{"compound": "CoFeCrO4", "space_group": "Imma", "system": "at 600 kelvin", "method": "r2SCAN+U", "frequency ω at which the normalized cumulative κL of 100 nm grains reaches 50% [cm^-1]": 107, "frequency ω at which the normalized cumulative κL of 100 nm grains reaches 90% [cm^-1]": 297}